r2SCAN meta-GGA gives the (110) surface of Hf2MoIn [Fm-3m] a surface energy of 1.86 J/m2. r²SCAN+rVV10 gives Mg3SiTe(0001) [R-3m] a surface energy of 0.11 J/m2.